Task: estimate the r2SCAN meta-GGA result for Fe₃Rh₄Ge in P4/mmm (remark: the magnetic order is undecided).
Answer: magnetic moment 3.89 μB per formula unit

Task: estimate the DFT-LDA result for Mo₂Os₃Si in P6₃/mmc.
Answer: net moment 0.00 μB/formula unit

Task: estimate the r2SCAN meta-GGA result for Co₄Ni₃ in Immm.
Answer: total magnetic moment per formula unit 9.56 μB

Q: What does r2SCAN+rVV10 give for IrTe₆I₃ in R3̄c?
A: The total magnetic moment is 0.00 μB per formula unit.

Task: estimate the r2SCAN meta-GGA result for NbMo₃Co₄Si₄ in C2.
Answer: net magnetic moment per f.u. 3.69 Bohr magnetons

Task: estimate the r2SCAN meta-GGA result for LaEu₂Pt₇B₂ in R3̄m.
Answer: total magnetic moment 0.00 μB per formula unit

Q: What does r2SCAN meta-GGA give for Ba4Fe4O11 in Amm2?
A: The magnetic moment is 0.00 μB/formula unit.

Task: estimate the r2SCAN meta-GGA result for Fe₃CoAl₄ in P4/mmm.
Answer: net moment per formula unit 0.00 μB

Q: What does r2SCAN meta-GGA give for strontium oxide in P4/mnc?
A: The total spin moment is 0.00 μB per formula unit.

Q: What does r2SCAN meta-GGA give for CuMgOF₂ in P6₃/mmc (remark: the magnetic order is undecided)?
A: The total spin moment per formula unit is 0.23 μB.

Q: What does DFT (PBE) give for NaBa₄Sb₃O₁₂ in Im3̄m?
A: The net magnetisation is 0.00 μB per formula unit.

Q: What does r2SCAN meta-GGA give for RbInO₂ in I4̄2d?
A: The magnetic moment is 0.00 μB per formula unit.